At the PBEsol+DMFT level, HfNbSiN [R3m] shows a highest long-lived on-site d-electron moment in the paramagnetic (PM) phase of 0.052 μB, a max. d-shell μ_inst of 1.689 μB and a quasiparticle mass enhancement factor m*/mb of 1.051.